1. BiSb3Te4I4 (P3m1): DFT (LDA) stiffness matrix element C33 34.89 GPa, stiffness matrix element C44 15.77 GPa, Γ-point frequency of the computational cell's topmost phonon branch 176.0 cm-1, mixing energy relative to BiTeI and SbTeI in the P3m1 structure 0.044 meV atom⁻¹, ν (Hill average) 0.258
2. tetragonal copper tungsten sulfide (Cu$_2$WS$_4$) (P-42m), at 300 K: r2SCAN+rVV10 a-axis phonon thermal conductivity κ$_{ph}$ 10 W m⁻¹ K⁻¹, lattice contribution to the b-axis thermal conductivity 10 W m⁻¹ K⁻¹, c-axis lattice thermal conductivity 1.7 W m⁻¹ K⁻¹
3. monoclinic La-Pt-Ag compound La$_2$Pt$_2$Ag$_3$ (C2/m): DFT-r2SCAN single-crystal elastic constant C46 5.3 GPa
4. rhombohedral Lu$_6$MoO$_{12}$ (R-3), (0001) surface: DFT-r2SCAN E$_{surf}$ 0.90 J/m2
5. hexagonal niobium iron boride (NbFeB$_4$) (P6/mmm): DFT-r2SCAN EFG V$_{zz}$ (Nb) 5.22 ×10²¹ V/m², EFG asymmetry parameter η at the Nb site 0.25, abs(C$_Q$) for Nb 40.4 MHz, highest zero-field quadrupole resonance frequency of the Nb nuclei 6.70 MHz, EFG V$_{zz}$ (Fe) -5.95 ×10²¹ V/m², EFG asymmetry parameter η at the Fe site 0.75
6. SrCu4Zn4 (I4/m): DFT-r2SCAN per-atom electron population of the occupied Cu(3d) states 9.8, barycentre of the filled part of the Cu 3d band referenced to the Fermi energy -3.17 eV, per-atom electron population of the occupied Zn(3d) states 10, barycentre of the filled part of the Zn 3d band referenced to the Fermi energy -7.48 eV
7. monoclinic Mg-Au-Ag compound Mg$_2$Au$_2$Ag$_3$ (C2/m), (100) surface, 8.8 Å film: MS0 (remark: doubtful: it includes the strain energy of another functional's geometry) E$_{surf}$ 1.19 J/m2
8. triclinic BaAu$_2$SnSe$_3$S (P1): r2SCAN+rVV10 rigidity modulus 11.0 GPa, modulus of elasticity 29.7 GPa, lateral contraction ratio ν 0.35, crystal density 6.79 g/cm³, modulus of hydrostatic compression 31.3 GPa, A^U 1.5
9. half-Heusler DyNiSb: DFT-r2SCAN bulk elastic modulus 101 GPa
10. tetragonal scandium zirconium nitride (ScZr$_4$N$_4$) (I4/m): DFT-r2SCAN relative spread of the superconducting gap over the Fermi surface (r2SCAN, with any SOC correction) 90 %, clean-limit London penetration depth (r2SCAN, with any spin-orbit correction) 62 nm, clean-limit coherence length (r2SCAN, with any SOC correction) 35 nm, λ⟨ω²⟩ (r2SCAN, with any SOC correction) 1251 meV², α²F-weighted log-average phonon energy from r2SCAN, including any correction for SOC 34.2 meV, thermodynamic critical field μ₀H_c(T = 0 K) 115 mT
11. α-cristobalite GeO$_2$ (P4$_1$2$_1$2), Vac$_\text{O}$, in the growth that favours it most: r2SCAN with HSE06 band edges formation energy with the Fermi level at midgap 0.66 eV
12. film of body-centered tetragonal In(110) on cubic LaAlO$_3$(100): r2SCAN+rVV10 (remark: this method failed a lab check: work of separation) work of separation W$_{sep}$ 0.92 J/m2
13. cubic potassium cerium uranium oxide (K$_2$CeUO$_6$) (Fm-3m): r2SCAN shifted to the HSE06 gap with spin–orbit coupling static refractive index n(0) 2.01, high-frequency dielectric constant 4.05, optical constant n at 589 nm 2.09, constringence 18, E$_{onset}$ (direct absorption, α = 1/μm) 3.79 eV, calculated excess of the optical onset over the energy gap 0.48 eV
14. hexagonal BiTeF (P6$_3$mc): r2SCAN+D3(BJ) CBM effective mass 0.29 m_e
15. orthorhombic Sr-Mg-Pd compound SrMg$_2$Pd (Cmcm): DFT-r2SCAN ρ(300 K) 17.0 uOhm cm
16. Al (Im-3m): DFT-r2SCAN (remark: elastically unstable) crystal density 2.76 g/cm³; vs observed: Al (fcc, Fm-3m): density 2.7 g/cm³
17. rhombohedral Lu$_2$SbTe (R3m), on the lattice of Y2SbTe: DFT-HSE06 calculated electronic band gap 0.00 eV
18. interface between Pd(111) and SrHfO$_3$(001) (orthorhombic perovskite structure): r2SCAN+rVV10 with HSE06 band edges n-type Schottky barrier height 2.59 eV
19. BaZnCo2F8 (P-1): r2SCAN+U volume 14.3 Å³ per atom
20. tetragonal NpCuSbO (P4/nmm): DFT-PBEsol net magnetization 0.82 μB/atom
21. monoclinic lanthanum yttrium indium oxide (La$_2$YInO$_6$) (P2$_1$/c), at 300 K: DFT-r2SCAN a-axis phonon thermal conductivity κ$_{ph}$ 2.7 W m⁻¹ K⁻¹, lattice contribution to the b-axis thermal conductivity 2.8 W m⁻¹ K⁻¹, c-axis lattice thermal conductivity 2.6 W m⁻¹ K⁻¹
22. orthorhombic thallium samarium molybdenum oxide (TlSmMo$_2$O$_8$) (Pbcn): DFT-r2SCAN (remark: 4f levels left out) formation energy relative to the convex hull 0.0 meV atom⁻¹, crystal density 5.71 g/cm³, formation energy E$_f$ calculated with spin–orbit coupling (SOC) -2.425 eV/atom
23. C10H8Cl2CuI2N2 (P-1), +1.5% uniaxial strain along [100]: r2SCAN-L calculated electronic band gap 0.93 eV
24. Tl5Br2Cl3 (C2/m): r2SCAN+rVV10 electron effective mass m$_n$* (density of states) 0.37 m_e, effective density of states for electrons at room temperature 5.6e+18 cm⁻³, energy separation between the two lowest conduction bands 1.20 eV, hole effective mass 0.53 m_e, valence band DOS mass 0.53 m_e, VB effective density of states at room temperature 9.6e+18 cm⁻³
25. Ag3SnTe4 (I-42m): r2SCAN+rVV10 absorption cross section per unit volume of a small sphere in water from 400 to 700 nm 11 μm²/μm³, absorption cross section per unit volume of a small sphere in water from 700 to 1350 nm 11 μm²/μm³
26. hexagonal NaSc2Mg2B6 (P-6m2): r2SCAN+rVV10 Wulff area ratio A$_{hkl}$/A$_{total}$ for the dominant form 55 %, elongation of the crystal's equilibrium form 1, sphericity of the Wulff shape 0.77, 5 nm particle formation energy -0.375 eV/atom
27. monoclinic rubidium silver indium bromide (Rb$_2$AgInBr$_6$) (P2$_1$/c): DFT-HSE06 calculated electronic band gap 1.96 eV
28. monoclinic Y-Au-Al compound Y$_3$Au$_4$Al$_7$ (C2/m): DFT-r2SCAN reflectance at 450 nm 51 %, reflectance at 550 nm 57 %, reflectance at 633 nm 59 %, reflectance at 650 nm 59 %
29. hexagonal HfZrCN (P-6m2): PET-MAD-S 1.6 (machine-learned potential) ΔH$_f$ -1.41 eV/atom
30. Pd2Ga on ZnSe(001): r2SCAN with HSE06 band edges (remark: this method failed its lab check) n-type Schottky barrier height 1.31 eV, p-type Schottky barrier height 0.98 eV
31. Cd3O2S (Cc), S on Cd's site, site 4a at 0 0.08 0: r2SCAN with HSE06 band edges (remark: further charges may be stable) (4+/2+) level relative to the valence band maximum 0.83 eV
32. tetragonal Ba-Ag-Cu-Pb compound BaAgCuPb$_2$ (P4/nmm): DFT-HSE06 calculated electronic band gap 0.00 eV